VRuSi in F-43m
functional: PET-OMAD-S (machine-learned potential)
lowest zone-center optical phonon frequency (negative if imaginary): 233.7 1/cm
directionally averaged linear coefficient of thermal expansion (CTE) at room temperature: 8.210 ppm/°C
Grüneisen coefficient at a temperature of 300 K: 1.995
heat capacity C_p at room temperature: 68.76 J/(mol K)
entropy at 298.15 K: 82.53 J/(mol K)